{"compound": "CaPt2Al", "space_group": "Pmmn, No. 59", "method": "r2SCAN meta-GGA", "ρλ along the worst axis [×10⁻¹⁶ Ω m²]": 49.3}
{"compound": "La2Ni15Ag2", "space_group": "R-3m, No. 166", "method": "r2SCAN meta-GGA", "ρλ along the worst axis [×10⁻¹⁶ Ω m²]": 16.9, "spin polarization P of the electric current [%]": 48}
{"compound": "Ba2CaPd3Bi4", "space_group": "P-4m2, No. 115", "method": "r2SCAN+rVV10", "ρλ along the worst axis [×10⁻¹⁶ Ω m²]": 83.4}
{"compound": "ZrRh2IrB", "space_group": "P4/mmm, No. 123", "method": "r2SCAN meta-GGA", "ρλ along the worst axis [×10⁻¹⁶ Ω m²]": 524}
{"compound": "LaPTe", "space_group": "P2_1/m, No. 11", "method": "r2SCAN+rVV10", "ρλ along the worst axis [×10⁻¹⁶ Ω m²]": 101}
{"compound": "Mg4WRh5", "space_group": "P4/mmm, No. 123", "method": "r2SCAN meta-GGA", "ρλ along the worst axis [×10⁻¹⁶ Ω m²]": 20.6}
{"compound": "Pd9InBi2", "space_group": "P4/mmm", "method": "r2SCAN meta-GGA", "ρλ along the worst axis [×10⁻¹⁶ Ω m²]": 45.5}
{"compound": "Sc4CSe2S", "space_group": "P2/m, No. 10", "method": "r2SCAN meta-GGA", "ρλ along the worst axis [×10⁻¹⁶ Ω m²]": 34.2}
{"compound": "Sc4CuGa3", "space_group": "R-3m, No. 166", "method": "r2SCAN meta-GGA", "ρλ along the worst axis [×10⁻¹⁶ Ω m²]": 18.7}
{"compound": "HfPd12Al3", "space_group": "P4/mmm, No. 123", "method": "r2SCAN meta-GGA", "ρλ along the worst axis [×10⁻¹⁶ Ω m²]": 25.1}
{"compound": "Tl2CoCr2Se6", "space_group": "C2/m, No. 12", "method": "r2SCAN meta-GGA", "ρλ along the worst axis [×10⁻¹⁶ Ω m²]": 65.3, "spin polarization P of the electric current [%]": 31}
{"compound": "LaAu2Bi", "space_group": "P6_3/mmc, No. 194", "method": "r2SCAN+rVV10", "ρλ along the worst axis [×10⁻¹⁶ Ω m²]": 36.8}
{"compound": "Sn3As4", "space_group": "C2/m", "method": "r2SCAN+rVV10", "ρλ along the worst axis [×10⁻¹⁶ Ω m²]": 87.9}
{"compound": "Rh2CuZn6", "space_group": "C2/m, No. 12", "method": "r2SCAN meta-GGA", "ρλ along the worst axis [×10⁻¹⁶ Ω m²]": 14.2}
{"compound": "Rb5ThO5", "space_group": "C2/m, No. 12", "method": "r2SCAN meta-GGA", "ρλ along the worst axis [×10⁻¹⁶ Ω m²]": 258, "spin polarization P of the electric current [%]": -100}
{"compound": "CoPd6Pt", "space_group": "C2/m, No. 12", "method": "r2SCAN meta-GGA", "ρλ along the worst axis [×10⁻¹⁶ Ω m²]": 11.4, "spin polarization P of the electric current [%]": 22}
{"compound": "YPd2Au6", "space_group": "C2/m, No. 12", "method": "r2SCAN meta-GGA", "ρλ along the worst axis [×10⁻¹⁶ Ω m²]": 20.0}
{"compound": "Ba3Pt4In2", "space_group": "C2/m, No. 12", "method": "r2SCAN meta-GGA", "ρλ along the worst axis [×10⁻¹⁶ Ω m²]": 49.9}
{"compound": "LaTaSn", "space_group": "P4/nmm, No. 129", "method": "r2SCAN meta-GGA", "ρλ along the worst axis [×10⁻¹⁶ Ω m²]": 92.8, "spin polarization P of the electric current [%]": 24}
{"compound": "Pt6AgSn", "space_group": "P4/mmm", "method": "r2SCAN meta-GGA", "ρλ along the worst axis [×10⁻¹⁶ Ω m²]": 8.07}
{"compound": "ordered MnCoNiIn0.5Al0.5", "space_group": "P-4m2, No. 115", "method": "r2SCAN meta-GGA", "ρλ along the worst axis [×10⁻¹⁶ Ω m²]": 14.4, "spin polarization P of the electric current [%]": 94}